1. NbAgCs2Se4 in Fddd: r2SCAN+rVV10 electron density of states mass 4.7 m_e, effective density of conduction states at 300 K 2.5e+20 per cm³, distance to the next conduction band 0.00 eV, hole mass 1.7 m_e, hole density of states mass 4.0 m_e, effective density of valence states at 300 K 2e+20 per cm³
2. NaKRb2O2 in Ibam: r²SCAN electron density of states mass 0.38 m_e, effective density of conduction states at 300 K 5.8e+18 per cm³, distance to the next conduction band 0.98 eV, hole mass 5.6 m_e, hole density of states mass 5.7 m_e, effective density of valence states at 300 K 3.4e+20 per cm³
3. KScO2 in P63/mmc: r²SCAN electron density of states mass 2.0 m_e, effective density of conduction states at 300 K 7.1e+19 per cm³, distance to the next conduction band 0.31 eV, hole mass 2.0 m_e, hole density of states mass 7.0 m_e, effective density of valence states at 300 K 4.7e+20 per cm³
4. C26H31NO3 in P1: r2SCAN+rVV10 electron density of states mass 5.5 m_e, effective density of conduction states at 300 K 3.2e+20 per cm³, distance to the next conduction band 0.08 eV, hole mass 26 m_e, hole density of states mass 14 m_e, effective density of valence states at 300 K 1.3e+21 per cm³